Simulation summary

compound & space group & functional & upper edge divided by lower edge of the lowest-frequency gap in the phonon spectrum computed with a machine-learning force field (1 without a gap) & vibrational zero-point energy calculated with a machine learning force field [meV atom⁻¹] & harmonic lattice entropy at 298 K from ML force field phonons [J/(mol K)] & MLIP harmonic C$_{V}$(298 K) [J/(mol K)] \\
\hline
FeOBr & No. 59 & PET-OMat, harmonic (on a structure that the potential relaxed and DFT didn't) & 1 & 44.6 & 86.4 & 65.1 \\